Computed values

[GGA-PBE] chalcopyrite InCuTe2: unit cell volume (Z = 4) = 500.5 Å³, volume per atom = 31.28 Å³